Simulation summary

r2SCAN gives MgRuSi (space group Fmmm, no. 69) a resistivity times mean free path along worst axis of 162 ×10⁻¹⁶ Ω m².